DFT results

crystal & space group & theory & result \\
\hline
LaGa2Al2 & I4/mmm & r²SCAN & rms displacement along one axis at 298 K (La) 0.085 Å; rms displacement along one axis at 298 K (Ga) 0.093 Å; rms displacement along one axis at 298 K (Al) 0.098 Å \\
LaPS & Pnma & r²SCAN & rms displacement along one axis at 298 K (La) 0.078 Å; rms displacement along one axis at 298 K (P) 0.088 Å; rms displacement along one axis at 298 K (S) 0.084 Å \\
CdCo(AsO4)(OH) & Pnma & r²SCAN+U & rms displacement along one axis at 298 K (Cd) 0.132 Å; rms displacement along one axis at 298 K (Co) 0.081 Å; rms displacement along one axis at 298 K (H) 0.143 Å; rms displacement along one axis at 298 K (As) 0.075 Å; rms displacement along one axis at 298 K (O) 0.107 Å \\
NbO$_{2}$ & C2/m & r²SCAN & rms displacement along one axis at 298 K (Nb) 0.062 Å; rms displacement along one axis at 298 K (O) 0.085 Å \\
Ba$_{5}$Tm$_{8}$Zn$_{4}$O$_{21}$ & I4/m & r²SCAN & rms displacement along one axis at 298 K (Ba) 0.080 Å; rms displacement along one axis at 298 K (Tm) 0.062 Å; rms displacement along one axis at 298 K (Zn) 0.072 Å; rms displacement along one axis at 298 K (O) 0.081 Å \\
SrBi$_{2}$O$_{4}$ & C2/m & r²SCAN+rVV10 & rms displacement along one axis at 298 K (Sr) 0.103 Å; rms displacement along one axis at 298 K (Bi) 0.098 Å; rms displacement along one axis at 298 K (O) 0.122 Å \\
K2Mn(SeO4)2·2H2O & P-1 & r²SCAN+U & rms displacement along one axis at 298 K (K) 0.153 Å; rms displacement along one axis at 298 K (Mn) 0.112 Å; rms displacement along one axis at 298 K (H) 0.192 Å; rms displacement along one axis at 298 K (Se) 0.112 Å; rms displacement along one axis at 298 K (O) 0.149 Å \\
BaSiO3 & P212121 & r²SCAN & rms displacement along one axis at 298 K (Ba) 0.101 Å; rms displacement along one axis at 298 K (Si) 0.082 Å; rms displacement along one axis at 298 K (O) 0.120 Å \\
K$_{3}$SbS$_{3}$ & P2$_{1}$3 & r²SCAN+rVV10 & rms displacement along one axis at 298 K (K) 0.156 Å; rms displacement along one axis at 298 K (Sb) 0.137 Å; rms displacement along one axis at 298 K (S) 0.145 Å \\
Bi2SnSe4 & R-3m & r²SCAN+rVV10 & rms displacement along one axis at 298 K (Bi) 0.123 Å; rms displacement along one axis at 298 K (Sn) 0.127 Å; rms displacement along one axis at 298 K (Se) 0.114 Å \\
Rb$_{2}$As$_{3}$ & Fmmm & r²SCAN+rVV10 & rms displacement along one axis at 298 K (Rb) 0.164 Å; rms displacement along one axis at 298 K (As) 0.171 Å \\
ZnMnCr$_{2}$O$_{6}$ & R3 & r²SCAN+U & rms displacement along one axis at 298 K (Zn) 0.074 Å; rms displacement along one axis at 298 K (Mn) 0.052 Å; rms displacement along one axis at 298 K (Cr) 0.053 Å; rms displacement along one axis at 298 K (O) 0.066 Å \\
CsCu$_{3}$S$_{2}$ & P$\bar{3}$m1 & r²SCAN+rVV10 & rms displacement along one axis at 298 K (Cs) 0.164 Å; rms displacement along one axis at 298 K (Cu) 0.157 Å; rms displacement along one axis at 298 K (S) 0.153 Å \\
RbEu$_{3}$F$_{10}$ & Fm$\bar{3}$m & r²SCAN & rms displacement along one axis at 298 K (Rb) 0.133 Å; rms displacement along one axis at 298 K (Eu) 0.076 Å; rms displacement along one axis at 298 K (F) 0.118 Å \\